Calculated properties

formula; space group; method; static relative permittivity
ZnTeO4; Pnc2; r2SCAN; 14.1